{"compound": "Ga1 O4 V2", "space_group": "C2/c", "method": "a test of r²SCAN+U's magnetic order (no splitting calculated)", "remark": "not an altermagnet", "mean altermagnetic spin-splitting energy calculated with the HSE06 hybrid functional [eV]": 0.000}